Simulation summary

Compound & Space group & Theory & Mean spins within spheres (Co) [μB] \\
\hline
V5Co & Cmmm & r²SCAN & 1.19 \\